HSE06 predicts that TiTaC [P21/m] has a cell volume V (Z = 2) of 80.24 Å³.
PBEsol predicts that Ir5InAl4 [P4/mmm] has a cell volume V of 140.2 Å³ and a number of formula units Z of 1.
PET-OMat-S (machine-learned potential) predicts that wurtzite-stannite Cu₂CdSiS₄ has a cell volume V of 312.5 Å³ and a number of formula units Z of 2.
AM05 gives rock-salt sodium fluoride a cell volume V of 103.6 Å³ and a number of formula units Z of 4.
vdW-DF2 gives NiMoH6 [R-3m] a cell volume V (hexagonal axes, Z = 3) of 153.9 Å³.
MACE-MPA-0+D3(BJ) (machine-learned potential) gives ZnTiAs2S8 [C2] a cell volume V of 522.9 Å³ and a number of atoms in the cell of 24.
r2SCAN gives YZnGaO₄ [#12] a cell volume V of 342.2 Å³ and a number of atoms in the cell of 28.
PET-OMAD-S (machine-learned potential) predicts that InGaPAs [#156] has a cell volume V of 96.27 Å³ and a number of atoms in the cell of 4.
PET-MAD-S 1.6+D3(BJ) (machine-learned potential) predicts that lanthanum stannate pyrochlore has a cell volume V of 1223 Å³, a number of formula units Z of 8 and a volume per atom of 13.90 Å³.
TM predicts that Ti₄GaB₂S [#187] has a cell volume V of 110.4 Å³ and a number of formula units Z of 1.
r2SCAN predicts that PbSn [#53] has a cell volume V (8 atoms) of 308.8 Å³.
WC gives WAl3 [Pm-3m] a cell volume V of 60.24 Å³ and a number of formula units Z of 1.
HSE06 predicts that LiAl2PN4 [Pmn21] has a cell volume V of 157.4 Å³, a number of atoms in the cell of 16 and a volume per atom of 9.840 Å³.
PET-OMat-S (machine-learned potential) predicts that Au₂Ga₂Sn [#164] has a cell volume V (5 atoms) of 109.8 Å³.
PBEsol gives AuPt₂ [#164] a cell volume V (Z = 1) of 46.86 Å³ and a volume per atom of 15.62 Å³.
r2SCAN gives CaAg₂SiS₄ [#23] a cell volume V of 339.8 Å³, a number of atoms in the cell of 16 and a volume per atom of 21.24 Å³.
r2SCAN predicts that TlBaAlF₆ [#129] has a cell volume V (Z = 2) of 283.7 Å³ and a volume per atom of 15.76 Å³.
AM05 gives T′-lanthanum cuprate [#139] a cell volume V (14 atoms) of 197.0 Å³.
r²SCAN+rVV10 predicts that SnPtS₂Se₂ [#6] has a cell volume V (6 atoms) of 134.0 Å³ and a volume per atom of 22.33 Å³.
PBEsol predicts that YLuAl₂O₆ [#164] has a cell volume V of 114.8 Å³ and a number of atoms in the cell of 10.
r²SCAN+rVV10 gives Rb₃LaHo₂Se₆ [#12] a cell volume V (24 atoms) of 744.2 Å³.
HSE06 gives MnAu₃S₄ [#121] (remark: doubtful) a cell volume V of 352.2 Å³ and a number of formula units Z of 2.
r²SCAN+U predicts that SrCo4O8 [C2/m] has a cell volume V of 320.6 Å³ and a number of atoms in the cell of 26.
r2SCAN gives Rb2SiAs2 [Ibam] a cell volume V (Z = 4) of 649.6 Å³.
MACE-MPA-0 (machine-learned potential) predicts that Li₅HfNAs₂ [#123] has a cell volume V (9 atoms) of 131.9 Å³.
r2SCAN predicts that Sr3Ag4Ga4 [Immm] has a cell volume V of 532.6 Å³ and a number of atoms in the cell of 22.
r2SCAN predicts that Hf₂Ni₂Sn [#127] has a cell volume V of 166.7 Å³, a number of formula units Z of 2 and a volume per atom of 16.67 Å³.
r2SCAN predicts that Fe2CoAl4 [I4/mmm] has a cell volume V of 187.6 Å³ and a number of atoms in the cell of 14.
r2SCAN predicts that Zr₃Ga₇ [#12] has a cell volume V (20 atoms) of 349.5 Å³.
r2SCAN predicts that Ir6Ga3Sn2B2 [P-62m] has a cell volume V (13 atoms) of 196.3 Å³ and a volume per atom of 15.10 Å³.
LDA gives Sc₂CuAgSe₄ [#8] a cell volume V (Z = 2) of 328.7 Å³.
MACE-MPA-0 (machine-learned potential) gives TaNbS₅ [#107] a cell volume V of 490.8 Å³ and a number of formula units Z of 2.